{"formula": "mercury indium selenide (HgIn2Se4)", "sg": "P-42m, no. 111", "case": "temperature: 300", "xc": "Boltzmann equation in r2SCAN+rVV10", "mean κ_lat at room temperature obtained by solving the phonon Boltzmann equation with r2SCAN force constants [W/m·K]": 1.97, "lowest directional κL at room temperature (r2SCAN, phonon BTE) [W/m·K]": 1.48, "lattice thermal conductivity anisotropy ratio κ_max/κ_min at room temperature (BTE, r2SCAN)": 1.50, "average phonon linewidth-to-frequency ratio at room temperature from the Boltzmann transport equation with r2SCAN [%]": 2.15, "wave-like tunneling fraction of the lattice thermal conductivity at room temperature from the Boltzmann transport equation with r2SCAN [%]": 4.53}
{"formula": "Sc2InS", "sg": "R-3m", "xc": "PET-MAD-S 1.6 (machine-learned potential)", "average volume per atom [Å3/atom]": 20.9}
{"formula": "Cu3Fe4V6O24", "sg": "P1", "xc": "r2SCAN+U and HSE06", "remark": "signs depend on the cell's orientation", "e31 [C m⁻²]": -0.22, "e32 [C m⁻²]": 0.06, "e33 [C m⁻²]": 0.10, "e34 [C m⁻²]": 0.16, "e35 [C m⁻²]": -0.06, "e36 [C m⁻²]": -0.09}
{"formula": "Ba-Y-Cu compound BaYCu10", "sg": "Pmmm, no. 47", "xc": "DFT-r2SCAN", "average net Bader charge per Ba atom [e]": 1.15, "average net Bader charge per Y atom [e]": 1.76, "average net Bader charge per Cu atom [e]": -0.29}
{"formula": "potassium zinc uranium nitride KZnUN3", "sg": "P2_1/m, no. 11", "xc": "DFT-HSE06", "calculated bandgap energy [eV]": 2.34}
{"formula": "Pb2OF2", "sg": "P42/nmc", "experiment": "density = 8.16 g/cm³ (single crystal, measured density)", "xc": "DFT-r2SCAN", "energy above the convex hull [meV atom⁻¹]": 0.0, "cohesive energy per atom [eV/atom]": 4.09, "theoretical density [g/cc]": 8.08, "ΔHf (incl. SOC) [eV/atom]": -1.925}
{"formula": "Ti2C", "sg": "Fd-3m", "xc": "DFT-r2SCAN", "theoretical density [g/cc]": 4.47, "decomposition energy (negative if stable) [meV atom⁻¹]": 5, "cohesive energy per atom [eV/atom]": 6.41, "DOS(EF) [per eV per atom]": 0.38}
{"formula": "scheelite-type BaWO4", "sg": "I41/a", "case": "Sm on Ba's site, in the growth that favours it most", "xc": "r2SCAN with HSE06 band edges", "remark": "further charges may be stable", "defect formation energy ΔHD,q (q = +1, EF = EV) [eV]": -3.96}
{"formula": "KRbSiS3", "sg": "C2/m, no. 12", "xc": "r2SCAN+rVV10", "energy above the convex hull [meV atom⁻¹]": 0.0, "cohesive energy per atom [eV/atom]": 3.95, "theoretical density [g/cc]": 2.49}
{"formula": "baddeleyite-type hafnium oxide", "case": "Ti substitutional on Hf complexed with a Si substitutional on Hf", "xc": "PBE0", "binding energy (Si_Hf^{•} + Ti_Hf^{×} ⇌ (Si_Hf–Ti_Hf)^{•}, isolated defects minus complex) [eV]": 0.41, "binding energy (Si_Hf^{×} + Ti_Hf^{×} ⇌ (Si_Hf–Ti_Hf)^{×}, isolated defects minus complex) [eV]": 0.30, "binding energy (Si_Hf^{×} + Ti_Hf′ ⇌ (Si_Hf–Ti_Hf)′, isolated defects minus complex) [eV]": 0.35, "binding energy (Si_Hf′ + Ti_Hf′ ⇌ (Si_Hf–Ti_Hf)′′, isolated defects minus complex) [eV]": 0.18}
{"formula": "BaB2S6", "sg": "Cmce, no. 64", "case": "at T = 300 K", "xc": "DFT-r2SCAN", "κL ∥ a (within one 100 nm grain) [W/m·K]": 2.3, "single-grain lattice thermal conductivity κl (b axis, 100 nm grain) [W/m·K]": 2.0, "c-axis κph within one 100 nm crystallite [W/m·K]": 0.45}
{"formula": "strontium gallium aluminum selenide Sr2GaAlSe5", "sg": "Cmc2_1, no. 36", "case": "Ga antisite on the Sr site, position 4a, x/a = 0, y/b = 0.12, z/c = 0.38", "xc": "DFT-HSE06", "remark": "further charges may be stable", "charge-state transition level (+1/-1) referenced to the VBM [eV]": 1.10, "charge-state transition level (+1/-1) under the CBM [eV]": 1.17}
{"formula": "zinc tantalum oxide ZnTa2O5", "sg": "C2/c, no. 15", "xc": "DFT-r2SCAN", "total magnetic moment per atom [μB per atom]": 0.00}
{"formula": "thallium europium tungsten oxide TlEuW2O8", "sg": "C2/c, no. 15", "xc": "DFT-HSE06", "calculated smallest direct gap [eV]": 2.70}
{"formula": "niobium ruthenium antimonide Nb5Ru6Sb", "sg": "Immm, no. 71", "xc": "DFT-r2SCAN", "nearest-neighbour Ru–Sb distance [Å]": 2.65, "nearest-neighbour Nb–Ru distance [Å]": 2.66}
{"formula": "scandium tantalate (ScTaO4)", "sg": "P2_1, no. 4", "case": "(001) face, 10.3 Å thick film", "xc": "DFT-r2SCAN", "surface EA [eV]": 0.96}
{"formula": "NaReBr6", "sg": "C2/m", "xc": "r2SCAN+rVV10", "average QTAIM atomic volume of Na [Å3]": 9.5, "average QTAIM atomic volume of Re [Å3]": 14.2, "average QTAIM atomic volume of Br [Å3]": 34.9}
{"formula": "strontium calcium zinc phosphide SrCaZnP2", "sg": "Cmc2_1, no. 36", "xc": "r2SCAN shifted to the HSE06 gap", "long-wavelength refractive index": 2.86, "high-frequency dielectric constant ε∞": 8.16, "index of refraction n for 589 nm light": 3.29, "long-wavelength refractive-index anisotropy": 0.007, "Δn(589 nm)": 0.117, "E_onset (direct absorption, α = 1/μm) [eV]": 1.88}
{"formula": "CdRa2PoO6", "sg": "Fm-3m, no. 225", "xc": "DFT-r2SCAN", "nearest-neighbour Po–O distance [Å]": 2.05, "nearest-neighbour Cd–O distance [Å]": 2.27, "nearest-neighbour Ra–O distance [Å]": 3.06}
{"formula": "AlB2-type manganese diboride", "xc": "DFT-r2SCAN", "product of resistivity and electron mean free path along the least favourable axis [×10⁻¹⁶ Ω m²]": 41.1}
{"formula": "PdC10N2H8Br2Cl2", "sg": "P-1", "xc": "DFT-HSE06", "calculated smallest direct gap [eV]": 4.18, "calculated band-gap energy (incl. SOC) [eV]": 4.08}
{"formula": "zinc silver antimonide ZnAgSb", "sg": "P6_3mc, no. 186", "xc": "DFT-PBEsol", "remark": "doubtful", "density of electronic states g(E) within roughly 0.2 eV on either side of the Fermi level [states/eV per atom]": 0.376}
{"formula": "aluminum arsenide/AlxGa1−xAs (x = 0.0625) heterostructure, strained to AlP0.75Sb0.25 (001)", "xc": "HSE06+SOC", "conduction band lineup (Al0.0625Ga0.9375As measured from AlAs) [eV]": -0.0157, "valence band lineup (AlAs measured from Al0.0625Ga0.9375As) [eV]": -0.553, "calculated Eg(AlAs) [eV]": 1.95, "calculated Eg(Al0.0625Ga0.9375As) [eV]": 1.38}
{"formula": "zinc-blende aluminum arsenide", "sg": "F-43m, no. 216", "experiment": "linear thermal expansion coefficient = 5.2 10⁻⁶/K (300 K)", "xc": "DFT-r2SCAN", "fraction of the positive contribution to thermal expansion canceled by modes with negative Grüneisen parameters at room temperature (r2SCAN) [%]": 20, "mean linear thermal expansion coefficient at room temperature within the full quasi-harmonic approximation (r2SCAN) [10⁻⁶/K]": 4.6}
{"formula": "SrCaAl2Si2N6", "sg": "P1", "case": "electrons", "xc": "HSE06+SOC", "maximum power factor per unit relaxation time (PF/τ) at room temperature [×10¹⁰ W/(m K² s)]": 8.3, "maximum power factor per unit relaxation time (PF/τ) at 600 K [×10¹⁰ W/(m K² s)]": 27, "maximum power factor per unit relaxation time (PF/τ) at 900 K [×10¹⁰ W/(m K² s)]": 48}
{"formula": "Nb-Mo compound NbMo3", "sg": "P4/mmm, no. 123", "xc": "DFT-r2SCAN", "shortest Mo–Mo distance [Å]": 2.76, "nearest-neighbour Nb–Mo distance [Å]": 2.76}
{"formula": "ZnFrBP2O8", "sg": "P-1, no. 2", "xc": "DFT-r2SCAN", "Vzz at the B nucleus [×10²¹ V/m²]": 0.136, "asymmetry parameter η of the B EFG tensor": 0.60, "B quadrupolar coupling magnitude [MHz]": 0.134, "B NQR frequency ν_NQR (highest line) [MHz]": 0.071}
{"formula": "HfxMg1−xB2 (x = 0.75)", "sg": "P6/mmm, no. 191", "case": "random solid solution", "xc": "DFT-r2SCAN", "formation energy per atom [eV/atom]": -0.82}
{"formula": "Ta-Pt compound TaPt", "sg": "Cmcm, no. 63", "case": "(001) face, 13.4 Å thick film", "xc": "DFT-r2SCAN", "electron work function [eV]": 5.00}
{"formula": "BaErCuS3", "sg": "Cmcm", "xc": "r2SCAN+SOC", "σ/τ (undoped, 900 K) [×10¹⁸ per Ω m s]": 0.0012}
{"formula": "Sc3SnC", "sg": "Pm-3m", "xc": "DFT-r2SCAN", "high-energy cut-off of the phonon spectrum [meV]": 70}
{"formula": "Sn2Ge2SSe2Te", "sg": "Pmm2", "xc": "DFT-HSE06", "formation energy per atom [eV/atom]": -0.20}